{"compound": "Si2Te", "space_group": "No. 63", "method": "DFT (LDA)", "volume of the unit cell [Å³]": 296.3, "number of atoms in the cell": 12}
{"compound": "2H-molybdenum diselenide", "method": "r2SCAN+D4", "volume of the conventional unit cell (Z = 2) [Å³]": 124.7}
{"compound": "α-silver gallium oxide", "space_group": "No. 166", "method": "r2SCAN+D4", "cell volume (hexagonal axes) [Å³]": 142.1, "number of formula units Z": 3}
{"compound": "SnGe2Te3", "space_group": "No. 164", "method": "PET-OMat-S (machine-learned potential)", "unit cell volume [Å³]": 173.4, "number of atoms in the cell": 6}
{"compound": "Bi3Ga7As2Sb2", "space_group": "No. 160", "method": "DFT-PBEsol", "volume of the unit cell (hexagonal axes) [Å³]": 1183, "number of formula units Z": 3}
{"compound": "Au2HgGeS4", "space_group": "Pmn21", "method": "MACE-MPA-0+D3(BJ) (machine-learned potential)", "conventional cell volume [Å³]": 357.7, "number of atoms in the cell": 16}
{"compound": "Hf3CN2", "space_group": "No. 189", "method": "DFT-PBEsol", "unit cell volume [Å³]": 72.42, "number of formula units Z": 1}
{"compound": "LaSnS", "space_group": "P4/nmm", "method": "r2SCAN+rVV10", "cell volume V [Å³]": 158.9, "number of atoms in the cell": 6, "volume per atom [Å³]": 26.48}
{"compound": "InVTi2", "space_group": "No. 123", "method": "r2SCAN+rVV10", "unit cell volume (Z = 1) [Å³]": 68.80, "volume per atom [Å³]": 17.20}
{"compound": "AuRhTe2", "space_group": "R-3m", "method": "DFT-r2SCAN", "unit cell volume (hexagonal axes) [Å³]": 324.0, "number of atoms in the cell": 12}
{"compound": "In2Ga5As4Sb3", "space_group": "No. 160", "method": "DFT-r2SCAN", "volume of the unit cell (hexagonal axes) [Å³]": 1135, "number of atoms in the cell": 42}
{"compound": "AlZn2AgS4", "space_group": "No. 121", "method": "DFT (LDA)", "volume of the unit cell [Å³]": 314.7, "number of atoms in the cell": 16}
{"compound": "Ca3SiO4Br2", "space_group": "No. 2", "method": "r2SCAN+rVV10", "unit-cell volume [Å³]": 351.6, "number of formula units Z": 2}
{"compound": "Nb2W3Si3", "space_group": "I4/m", "method": "DFT-PBE", "conventional cell volume [Å³]": 484.2, "number of formula units Z": 4}
{"compound": "silver iodide (AgI)", "space_group": "No. 225", "method": "DFT-r2SCAN", "unit cell volume (8 atoms) [Å³]": 230.1, "volume per atom [Å³]": 28.76}
{"compound": "CsPbSnI5", "space_group": "Fmmm", "method": "DFT (LDA)", "unit cell volume [Å³]": 2369, "number of atoms in the cell": 64}